With self-consistent phonons (a learned potential corrected by PBEsol, on DFT's structure as the potential relaxed it when warm), we obtain for cubic CsGeI3 (temperature: 300) a lattice vibrational contribution to the entropy at 300 K within SCPH on a PBEsol-corrected potential of 293.5 J/(mol K) and a dynamical stabilization temperature (SCPH, PBEsol-corrected potential) of 180 K.